DFT results

HfZn2Ga5 (space group C2/m) by DFT-r2SCAN → Drude plasma frequency 5.80 eV, vF,rms 8.32 ×10⁵ m/s, ρ·λ 13.7 ×10⁻¹⁶ Ω m², smallest principal plasma frequency 4.40 eV, highest plasma frequency ωp in any direction 6.65 eV, resistivity–mean free path product along the best axis 10.6 ×10⁻¹⁶ Ω m²
Cu6Se2S (space group C2/m) by DFT-r2SCAN → Drude plasma frequency 0.77 eV, vF,rms 1.81 ×10⁵ m/s, ρ·λ 167 ×10⁻¹⁶ Ω m², smallest principal plasma frequency 0.39 eV, highest plasma frequency ωp in any direction 1.16 eV, resistivity–mean free path product along the best axis 77.4 ×10⁻¹⁶ Ω m²
NiPt4Zn3 (space group I4/mmm) by DFT-r2SCAN → Drude plasma frequency 3.80 eV, vF,rms 5.10 ×10⁵ m/s, ρ·λ 18.5 ×10⁻¹⁶ Ω m², smallest principal plasma frequency 3.65 eV, highest plasma frequency ωp in any direction 3.87 eV, resistivity–mean free path product along the best axis 18.1 ×10⁻¹⁶ Ω m²
Mg4Al3 (space group P6_3/m) by DFT-r2SCAN → Drude plasma frequency 6.71 eV, vF,rms 8.71 ×10⁵ m/s, ρ·λ 10.4 ×10⁻¹⁶ Ω m², smallest principal plasma frequency 6.65 eV, highest plasma frequency ωp in any direction 6.83 eV, resistivity–mean free path product along the best axis 9.74 ×10⁻¹⁶ Ω m²
SrIr4P3 (space group P4/mmm) by DFT-r2SCAN → Drude plasma frequency 4.39 eV, vF,rms 6.30 ×10⁵ m/s, ρ·λ 16.7 ×10⁻¹⁶ Ω m², smallest principal plasma frequency 3.17 eV, highest plasma frequency ωp in any direction 4.88 eV, resistivity–mean free path product along the best axis 14.0 ×10⁻¹⁶ Ω m²
Ta5AlGe2 (space group I4/mcm) by DFT-r2SCAN → Drude plasma frequency 2.41 eV, vF,rms 4.63 ×10⁵ m/s, ρ·λ 40.7 ×10⁻¹⁶ Ω m², smallest principal plasma frequency 2.32 eV, highest plasma frequency ωp in any direction 2.56 eV, resistivity–mean free path product along the best axis 37.9 ×10⁻¹⁶ Ω m²
LiPaZrS4 (space group Imma) by DFT-r2SCAN → Drude plasma frequency 1.42 eV, vF,rms 2.03 ×10⁵ m/s, ρ·λ 53.3 ×10⁻¹⁶ Ω m², smallest principal plasma frequency 1.00 eV, highest plasma frequency ωp in any direction 2.00 eV, resistivity–mean free path product along the best axis 29.3 ×10⁻¹⁶ Ω m²
SrMgPt2Al2 (space group P-3m1) by DFT-r2SCAN → Drude plasma frequency 5.71 eV, vF,rms 7.66 ×10⁵ m/s, ρ·λ 12.4 ×10⁻¹⁶ Ω m², smallest principal plasma frequency 2.83 eV, highest plasma frequency ωp in any direction 6.70 eV, resistivity–mean free path product along the best axis 9.35 ×10⁻¹⁶ Ω m²
Ta2Ru3Rh3 (space group Pmmm) by DFT-r2SCAN → Drude plasma frequency 5.77 eV, vF,rms 4.50 ×10⁵ m/s, ρ·λ 7.46 ×10⁻¹⁶ Ω m², smallest principal plasma frequency 4.89 eV, highest plasma frequency ωp in any direction 6.29 eV, resistivity–mean free path product along the best axis 6.42 ×10⁻¹⁶ Ω m²
La2NiPt3Sn4 (space group P-4m2) by DFT-r2SCAN → Drude plasma frequency 4.15 eV, vF,rms 5.02 ×10⁵ m/s, ρ·λ 15.3 ×10⁻¹⁶ Ω m², smallest principal plasma frequency 2.69 eV, highest plasma frequency ωp in any direction 4.71 eV, resistivity–mean free path product along the best axis 12.1 ×10⁻¹⁶ Ω m²
CaMg2Au2Zn2 (space group R-3m) by DFT-r2SCAN → Drude plasma frequency 6.15 eV, vF,rms 8.41 ×10⁵ m/s, ρ·λ 11.8 ×10⁻¹⁶ Ω m², smallest principal plasma frequency 4.66 eV, highest plasma frequency ωp in any direction 6.78 eV, resistivity–mean free path product along the best axis 10.0 ×10⁻¹⁶ Ω m²
Y5CuZn4 (space group P4/mmm) by DFT-r2SCAN → Drude plasma frequency 3.78 eV, vF,rms 3.74 ×10⁵ m/s, ρ·λ 13.9 ×10⁻¹⁶ Ω m², smallest principal plasma frequency 3.41 eV, highest plasma frequency ωp in any direction 3.96 eV, resistivity–mean free path product along the best axis 12.9 ×10⁻¹⁶ Ω m²
Zr4PdCu3 (space group Cm) by DFT-r2SCAN → Drude plasma frequency 2.10 eV, vF,rms 2.13 ×10⁵ m/s, ρ·λ 25.2 ×10⁻¹⁶ Ω m², smallest principal plasma frequency 1.83 eV, highest plasma frequency ωp in any direction 2.22 eV, resistivity–mean free path product along the best axis 21.0 ×10⁻¹⁶ Ω m²
HfCoRhPt (space group Pmmm) by DFT-r2SCAN → Drude plasma frequency 4.44 eV, vF,rms 5.50 ×10⁵ m/s, ρ·λ 14.8 ×10⁻¹⁶ Ω m², smallest principal plasma frequency 4.13 eV, highest plasma frequency ωp in any direction 4.71 eV, resistivity–mean free path product along the best axis 13.7 ×10⁻¹⁶ Ω m²
ZrTaSn (space group P4/nmm) by DFT-r2SCAN → Drude plasma frequency 3.86 eV, vF,rms 5.05 ×10⁵ m/s, ρ·λ 18.7 ×10⁻¹⁶ Ω m², smallest principal plasma frequency 2.59 eV, highest plasma frequency ωp in any direction 4.36 eV, resistivity–mean free path product along the best axis 15.7 ×10⁻¹⁶ Ω m²
Ti2Ni2Sn (space group P4_2/mnm) by DFT-r2SCAN → Drude plasma frequency 1.90 eV, vF,rms 2.09 ×10⁵ m/s, ρ·λ 32.5 ×10⁻¹⁶ Ω m², smallest principal plasma frequency 1.79 eV, highest plasma frequency ωp in any direction 2.09 eV, resistivity–mean free path product along the best axis 28.8 ×10⁻¹⁶ Ω m²